DFT results

| compound | space group | case | theory | result | observed |
|---|---|---|---|---|---|
| Dy3S3Te2 | #12 | - | PBEsol, harmonic | ratio of upper to lower edge frequency of the lowest phonon band gap (PBEsol, 1 if no gap) 1.11; E_ZPE from PBEsol phonons 28.3 meV per atom; vibrational entropy at 298 K (PBEsol) 303.2 J/(mol K); constant-volume heat capacity at 298 K (PBEsol, harmonic approximation) 188.8 J/(mol K) | - |
| BeF4Li2 | #63 | - | a learned potential, harmonic, at constant volume, on a structure that the potential relaxed and DFT didn't | lattice specific heat C_v at 298 K (harmonic phonons, ML potential) 129.5 J/(mol K) | BeF4Li2 (R-3): heat capacity = 32.33 cal/(mol K) (298 K) |
| CdZnSSe | R3m | - | PET-OMAD-S (machine-learned potential) | min. optical phonon freq. at Γ (imag. as negative) 46.57 1/cm; α_V/3 (300 K) 6.556 ×10⁻⁶ K⁻¹; macroscopic Grüneisen parameter at 300 K 0.698; C_p at 300 K 94.32 J/(mol K); standard entropy at 298.15 K 146.40 J/(mol K) | - |
| K2Li2P4Th3 | #156 | element: K | PBEsol, harmonic, at constant volume | constant-volume heat capacity at 298 K (PBEsol, harmonic approximation) 250 J/(mol K) | - |